First-principles data

* RbK3Pt2As2 (Pm): r²SCAN+rVV10 nearest neighbours (Pt–As) 2.42 Å, nearest neighbours (K–As) 3.31 Å, nearest neighbours (Rb–As) 3.38 Å
* NiPd₆Au₅ (Immm): r2SCAN nearest neighbours (Pd–Au) 2.73 Å, nearest neighbours (Ni–Pd) 2.74 Å
* Ca₅PtAg₂ (Pbam): r2SCAN nearest neighbours (Ca–Pt) 2.82 Å, nearest neighbours (Ca–Ag) 3.15 Å
* ordered Hf₀.₅Ti₀.₅Zn₃ (P6̄m2): r2SCAN nearest neighbours (Zn–Zn) 2.68 Å, nearest neighbours (Ti–Zn) 2.72 Å, nearest neighbours (Hf–Zn) 2.76 Å
* KPt6AgB2 (P6/mmm): r2SCAN nearest neighbours (Pt–B) 2.17 Å, nearest neighbours (K–Ag) 2.79 Å
* Sr₃Ni₄In₄ (I4̄3m): r2SCAN nearest neighbours (Ni–Ni) 2.50 Å, nearest neighbours (Ni–In) 2.55 Å, nearest neighbours (Sr–In) 3.27 Å
* Yb₃Pt₂Ga₉ (Immm): r2SCAN nearest neighbours (Ga–Ga) 2.53 Å, nearest neighbours (Pt–Ga) 2.60 Å, nearest neighbours (Yb–Ga) 3.03 Å
* CaNiPtO₄ (Imma): r²SCAN+U nearest neighbours (Pt–O) 2.03 Å, nearest neighbours (Ni–O) 2.08 Å, nearest neighbours (Ca–O) 2.17 Å
* Cs₃SrNp₂O₉ (P3̄m1): r2SCAN nearest neighbours (Np–O) 1.97 Å, nearest neighbours (Sr–O) 2.55 Å, nearest neighbours (Cs–O) 3.10 Å
* La2IrSi3 (Fmmm): r2SCAN nearest neighbours (Ir–Si) 2.38 Å, nearest neighbours (La–Ir) 3.22 Å, nearest neighbours (La–Si) 3.24 Å
* C4H32Ca3O26P2 (P-1): r²SCAN+rVV10 nearest neighbours (H–O) 0.97 Å, nearest neighbours (H–C) 1.09 Å, nearest neighbours (C–O) 1.26 Å, nearest neighbours (P–O) 1.53 Å, nearest neighbours (Ca–O) 2.30 Å
* C16H20Cl2NiO10 (P-1): r²SCAN+rVV10 nearest neighbours (H–O) 0.98 Å, nearest neighbours (H–C) 1.08 Å, nearest neighbours (C–O) 1.26 Å, nearest neighbours (C–C) 1.38 Å, nearest neighbours (C–Cl) 1.73 Å, nearest neighbours (Ni–O) 2.03 Å